{"formula": "DyNi₂B₂", "sg": "C2/c", "xc": "DFT-r2SCAN", "interband ε2 (0.5 eV)": 58, "interband ε2 (0.75 eV)": 40, "interband ε2 (1 eV)": 31, "interband ε2 (1.25 eV)": 23, "interband ε2 (1.5 eV)": 22, "interband ε2 (2 eV)": 15}